{"formula": "CuGaO", "sg": "C2/m", "xc": "DFT-r2SCAN", "density [g/cm³]": 7.21, "energy above competing phases [meV/atom]": 45, "cohesive energy [eV/atom]": 4.35, "states at Fermi level [per eV per atom]": 0.13}
{"formula": "half-Heusler CePtBi", "xc": "DFT-r2SCAN", "formation energy [eV per atom]": -1.12}
{"formula": "WCr2PtN", "sg": "P4/mmm", "case": "neutral Pt vacancy, 40-atom cell, from the pure elements", "xc": "DFT-PBEsol", "formation energy [eV]": 2.75}
{"formula": "AgRu(PO4)2", "sg": "C2/m", "xc": "DFT-r2SCAN", "mean phonon frequency (Ag) [cm-1]": 100, "mean phonon frequency (Ru) [cm-1]": 270, "mean phonon frequency (P) [cm-1]": 600, "mean phonon frequency (O) [cm-1]": 500}
{"formula": "Ag2MgGeSe4", "sg": "I-4", "case": "positive charge carriers (holes)", "xc": "r2SCAN + SOC", "remark": "The undoped crystal's own electrons and holes change the coefficient by 10 μV/K or more up to 10¹⁸ per cm³ at 900 K, and the second set's often at heavier doping and lower temperature too. Those values hang on the gap, and on giving electrons and holes the same relaxation time. r2SCAN usually makes a gap too narrow. HSE06 gives these bands a gap of 1.54 eV", "highest power factor over relaxation time (with a coefficient of at least 100 microvolt per K, 300 K) [×10¹⁰ W/(m K² s)]": 14}
{"formula": "Pd8SnSb2", "sg": "C2/m", "xc": "DFT-r2SCAN", "states at the Fermi level per eV per atom of its element (Pd 4d)": 0.26, "states at the Fermi level per eV per atom of its element (Sn 5s)": 0.091, "states at the Fermi level per eV per atom of its element (Sn 5p)": 0.34, "states at the Fermi level per eV per atom of its element (Sb 5s)": 0.061, "states at the Fermi level per eV per atom of its element (Sb 5p)": 0.48}
{"formula": "SrCoF5", "sg": "C2/c", "case": "(1 1 0) surface, terminated by F over F and Sr, from the bulk band edges", "xc": "r2SCAN+U", "surface electron affinity [eV]": 5.91}
{"formula": "α-Al2O3", "sg": "R-3c", "case": "Zr on Al's site", "xc": "DFT-HSE06", "emission width at 300 K (hole capture at charge 0) [eV]": 0.79}
{"formula": "Lu3Cu3SeS5", "sg": "P31m", "case": "applied [1-100]–[11-20] shear of +3%", "xc": "DFT-r2SCAN", "hole mass (harmonic mean over directions) [m_e]": 0.520, "energy relative to the unstrained cell [meV/atom]": 2.622, "shear stress [GPa]": 1.410}
{"formula": "Na4Mg(SCN)6", "sg": "P-31c", "xc": "DFT-r2SCAN", "mean Bader basin volume (Na) [Å³]": 10.2, "mean Bader basin volume (Mg) [Å³]": 4.8, "mean Bader basin volume (C) [Å³]": 11.3, "mean Bader basin volume (N) [Å³]": 20.4, "mean Bader basin volume (S) [Å³]": 32.7}
{"formula": "Sr5Cr5O14", "sg": "R-3m", "xc": "r2SCAN+U", "spin polarisation at Fermi level [%]": 99}
{"formula": "NbWCo3Ni3", "sg": "Amm2", "xc": "DFT-PBEsol", "density of states within about 0.4 eV of the Fermi level [states/eV per atom]": 0.713}